Calculated properties

a Sb2Se3 (100)/BaMg2Sb2 (0001) junction was studied in r2SCAN+rVV10, where its work of separation equals 0.399 J/m², its shortest distance across equals 2.65 Å and its interface dipole equals 0.237 eV.
Within r2SCAN+rVV10, a cubic La (100)/triclinic HfZrO4 (001) [baddeleyite (001)] junction (remark: this method failed a lab check: work of separation) is found to have a work of separation of 2.33 J/m².
a WS2 (0001)/CdCN2 (11-20) junction was studied in r2SCAN+rVV10, where its work of separation equals 0.36 J/m², its shortest distance across equals 2.94 Å and its interface dipole equals -0.36 eV.
a Ba3P4 (110)/CuFeO2 (01-12) junction was studied in r2SCAN+rVV10, where its work of separation equals 0.98 J/m², its shortest distance across equals 2.46 Å and its interface dipole equals -1.60 eV.
Within r2SCAN+rVV10, F-43m ZnSe(110) on P-4m2 AlGaAs2(112) [zincblende (110)], fit 2 is found to have a work of separation of 1.44 J/m², a shortest distance across of 2.40 Å and an interface dipole of -0.04 eV.
a ScSi (111)/ThP (100) junction was studied in r2SCAN+rVV10, where its work of separation equals 1.71 J/m², its shortest distance across equals 2.65 Å and its contact potential equals 1.26 eV.
a NiMnSb (110)/Ag2SO4 (011) junction was studied in r2SCAN+rVV10 (remark: this method failed a lab check: work of separation), where its work of separation equals 1.40 J/m².
Within r2SCAN+rVV10, a ZnAl2Se4 (100)/P (010) junction is found to have a work of separation of 0.177 J/m², a shortest distance across of 3.48 Å and an interface dipole of -0.123 eV.
a rock-salt NbN (100)/SrHCl (001) junction was studied in r2SCAN+rVV10 (remark: this method failed a lab check: work of separation), where its work of separation equals 0.379 J/m².
Within r2SCAN+rVV10, Zn(0001) on Y2Si2O7(110) (thortveitite structure) (remark: this method failed a lab check: a work of adhesion's change between two substrates) is found to have a work of separation of 0.630 J/m², a work of adhesion (at most twice the metal's surface energy) of 0.634 J/m² and a contact angle of 84.3 degrees.
Within r2SCAN+rVV10, a TaRu (110)/HfW2 (111) junction, coincidence cell 3 is found to have a work of separation of 5.90 J/m², a shortest distance across of 2.54 Å and a contact potential of -0.392 eV.
a TaS2 (0001)/Cu3Sn (021) junction was studied in r2SCAN+rVV10, where its work of separation equals 1.01 J/m², its shortest distance across equals 2.27 Å and its contact potential equals 1.55 eV.
Pnma Ni2Si(101) on Cmcm DyCl3(010) was studied in r2SCAN+rVV10 (remark: this method failed a lab check: work of separation), where its work of separation equals 0.482 J/m².
Within r2SCAN+rVV10, an Ar (111)/AlF3 (0001) junction is found to have a work of separation of 0.05 J/m², a shortest distance across of 3.09 Å and an interface dipole of -0.01 eV.
Within r2SCAN+rVV10, a TaN (10-10) (P-6m2)/AgInS2 (110) junction, coincidence cell 3 (remark: this method failed a lab check: work of separation) is found to have a work of separation of 0.376 J/m².
a BaZrO3 (110)/BaSiO3 (001) junction was studied in r2SCAN+rVV10, where its work of separation equals 0.78 J/m², its shortest distance across equals 2.27 Å and its interface dipole equals 1.33 eV.